According to r2SCAN+rVV10, AgPr4Te3 [Cmmm, no. 65] has a free path beyond which half of the heat is carried at 300 K by the Boltzmann equation in r2SCAN of 32.8 nm and a share of the heat-carrying phonons' scattering that is by four-phonon collisions at 300 K by the Boltzmann equation in r2SCAN of 11.9 %. At the r2SCAN+rVV10 with HSE06 band edges level, Fm-3m Li3Sb(111) on Fm-3m K2S(111) shows a valence offset (film less substrate) of 2.76 eV and a conduction offset (film less substrate) of 0.429 eV.